Calculated properties

Task: estimate the PET-MAD-S 1.6 (machine-learned potential) result for PtAuCuIn (space group F222).
Answer: unit-cell volume (Z = 4) 257.4 Å³

Q: What does HSE give for Sc2AuGa3 (space group P3m1)?
A: The unit-cell volume (Z = 1) is 110.3 Å³.

Task: estimate the r²SCAN result for Lu4Pt7Ge6 (space group Im-3m).
Answer: unit-cell volume 595.0 Å³ and number of atoms in the cell 34

Q: What does r²SCAN give for silicon disulfide (space group C2, No. 5)?
A: The unit-cell volume is 773.0 Å³ and the number of formula units Z is 8.

Task: estimate the GGA-PBEsol result for In3Ga5N8 (space group P3m1).
Answer: unit-cell volume 205.9 Å³, number of atoms in the cell 16 and volume per atom 12.87 Å³

Q: What does MACE-MPA-0 (machine-learned potential) give for Ti3Cr5 (space group Im-3m)?
A: The unit-cell volume (16 atoms) is 213.7 Å³.

Task: estimate the r²SCAN result for Ag2ScBO4 (space group I-4, No. 82).
Answer: unit-cell volume (16 atoms) 193.6 Å³ and volume per atom 12.10 Å³

Task: estimate the r2SCAN+rVV10 result for CaCd(OH)2Cl2 (space group P3m1, No. 156).
Answer: unit-cell volume (Z = 1) 120.8 Å³